DFT results

PbSrGeS4 (#11); r2SCAN+rVV10; electric field gradient (EFG) V_zz at germanium nuclei 2.29 ×10²¹ V/m²; Ge quadrupolar asymmetry parameter η_Q 0.46; unsigned quadrupole coupling constant (QCC) of Ge 10.9 MHz; highest pure quadrupole resonance frequency of germanium 1.78 MHz
amorphous In79W13Si8 oxide; r2SCAN+rVV10 (remark: a learned potential made the glass); high-frequency dielectric constant 4.11; ε(0) 13.9
ScAu3 (Pmmn); HSE06; calculated bandgap 0.00 eV
Mg7Cd2Fe21O39N (Cm); r2SCAN; calculated minimum direct energy gap 1.15 eV
AlIr2Co2Mn2Si (#115); r2SCAN; magnitude of the Co spin magnetic moment with spin-orbit coupling 1.33 Bohr magnetons; total spin moment M_spin with spin–orbit coupling (SOC) 9.08 μB per formula unit
Ca4Pd3Si (Pmm2); r2SCAN; K_0 48 GPa
K2MnHf2Se6 (C2/m); r2SCAN+rVV10; DOS-weighted average of E − E_VBM over occupied Se 4p states -2.50 eV
InSb2S4Cl (C2/m); r2SCAN+rVV10; electric field gradient (EFG) V_zz at indium nuclei -8.19 ×10²¹ V/m²; In quadrupolar asymmetry parameter η_Q 0.62; unsigned quadrupole coupling constant (QCC) of In 153 MHz; highest pure quadrupole resonance frequency of indium 24.7 MHz; electric field gradient (EFG) V_zz at chlorine nuclei -7.03 ×10²¹ V/m²; Cl quadrupolar asymmetry parameter η_Q 0.53
crystalline TaWC2 on amorphous HfO2 with 2 O/nm² between them; r2SCAN (remark: a learned potential made the glass); electrode work function (WF) after interface cleavage 5.600 eV; unrelaxed W_ad 3.669 J m⁻²
Ga7AlTe2Se6 (P3m1); AK13; hole eff. mass (directional harmonic avg.) 0.647 m₀
MnPO4 (P-1); r2SCAN+U; elastic constant C45 -24.0 GPa; elastic constant C46 -2.9 GPa; elastic constant C56 -2.6 GPa
Cd3SeS2 (#43), fluorine atom occupying a sulfur lattice site (FS), site 8a at 0 0 0.63, in the growth that favours it most; r2SCAN+rVV10 with HSE06 band edges (remark: further charges may be stable); ΔH_f (E_F = E_VBM + E_g/2) 0.51 eV
In4AsP3 (P-43m); r2SCAN+rVV10; average partial charge on indium by Bader partitioning 0.93 e; average partial charge on arsenic by Bader partitioning -0.86 e; average partial charge on phosphorus by Bader partitioning -0.96 e
CuMn4Nb5 (#123); PBEsol; calculated bandgap 0.00 eV
CaNb2O11P2 (#15), mobile holes (h⁺); r2SCAN + spin-orbit coupling (remark: The holes are so heavy that they may hop rather than move in bands, which the calculation assumes); Seebeck coefficient at 900 K and a carrier concentration of 1e+18 cm⁻³ 820 uV/K; Seebeck coefficient at 900 K and a carrier concentration of 1e+19 cm⁻³ 622 uV/K; Seebeck coefficient at 900 K and a carrier concentration of 1e+20 cm⁻³ 424 uV/K; Seebeck coefficient at 900 K and a carrier concentration of 1e+21 cm⁻³ 233 uV/K
Cd4BeS5 (#82); r2SCAN; hole eff. mass (directional harmonic avg.) 0.418 m₀
ordered Sn0.5Ge0.5S (#31); r2SCAN+rVV10; elastic constant C11 90.7 GPa; elastic constant C12 16.6 GPa; elastic constant C13 34.7 GPa; elastic constant C22 49.7 GPa; elastic constant C23 15.1 GPa; elastic constant C33 38.8 GPa
NbCuCo4 (F-43m); PBEsol+SOC; net magnetization 0.50 μB per atom
Nb5W (C2/m); WC; DOS within ~0.4 eV of E_F 1.221 states/eV per atom
α-quartz silica, phosphorus atom occupying a silicon lattice site (PSi); HSE06; metastable ε(0/+1) − E_v 6.40 eV; metastable E_c − ε(0/+1) 1.39 eV; metastable ε(−1/0) − E_v 5.66 eV; metastable E_c − ε(−1/0) 2.13 eV
CaLi2GeSe4 (#121); r2SCAN; electron occupation of the 4s subshell per germanium atom 1.3; DOS-weighted average of E − E_VBM over occupied Ge 4s states -9.51 eV; electron occupation of the 4p subshell per germanium atom 2.3; electron occupation of the 4p subshell per selenium atom 4.9; DOS-weighted average of E − E_VBM over occupied Se 4p states -2.12 eV
Mg2PbSnS4 (Pmm2); r2SCAN; electron band mass 0.29 m₀
Co7Mn2Y3 (#166); r2SCAN; closest Co–Co contact distance 2.45 Å; minimum manganese–cobalt bond distance d_min 2.50 Å; minimum yttrium–cobalt bond distance d_min 2.90 Å; minimum yttrium–manganese bond distance d_min 2.97 Å
zinc aluminate spinel; HSEsol; calculated minimum direct energy gap 6.06 eV; density 4.71 g/cm³; energy relative to competing phases -70 meV per atom [experiment: density 4.58 g/cm³ (spinel)]